First-principles data

According to DFT-r2SCAN, Ba2Pd4ZnGa3 (P-4m2) has a volume of 21.2 Å³ per atom.

At the DFT-HSE06 level, BaAuSi3 (I4mm) shows a volume of 20.4 Å³ per atom.

At the OFR2 level, V2B (I4/mcm) (pressure: 5 GPa) shows a volume of 10.1 Å³ per atom.

At the DFT-HSE06 level, Sn3PbGe4Si4 (P1) shows a volume of 25.7 Å³ per atom.